{"compound": "rhombohedral boron monophosphide (BP)", "space_group": "R3m, no. 160", "method": "r2SCAN", "electron effective mass in the lightest direction [m_0]": 0.243, "maximum directional electron effective mass [m_0]": 1.183, "DOS effective mass of electrons mde [m_0]": 1.574, "vertical energy gap from the conduction band edge to the next band up [eV]": 1.15, "hole effective mass in the lightest direction [m_0]": 0.359, "largest principal effective mass of holes [m_0]": 0.617, "measured": "BP (zincblende, F-43m): electron mass 0.67 m_e (300 K)"}